Calculated properties

formula & symmetry & method & result \\
\hline
monoclinic La$_{3}$In$_{2}$Ga$_{4}$ & C2/m & r2SCAN & states at the Fermi level per eV per atom of its element (La 5d) 0.79; states at the Fermi level per eV per atom of its element (La 4f) 0.061; states at the Fermi level per eV per atom of its element (In 5s) 0.007; states at the Fermi level per eV per atom of its element (In 5p) 0.18; states at the Fermi level per eV per atom of its element (Ga 4s) 0.010; states at the Fermi level per eV per atom of its element (Ga 4p) 0.20 \\
monoclinic Co$_{4}$Ni$_{2}$Ir$_{3}$ & C2/m & r2SCAN & states at the Fermi level per eV per atom of its element (Co 3d) 0.99; states at the Fermi level per eV per atom of its element (Ni 3d) 0.85; states at the Fermi level per eV per atom of its element (Ir 5d) 0.91 \\